Simulation summary

compound; space group; theory; unit cell volume (Z = 2) [Å³]
α-lead(II) oxide; P4/nmm; r²SCAN+rVV10; 78.77